DFT results

Within DFT-r2SCAN, RuCaSi [P4/nmm, no. 129] is found to have a bulk modulus K of 73 GPa.